tetragonal Nb1 Si1 V1 (I4/mmm); r2SCAN; energy of formation: -0.66 eV/atom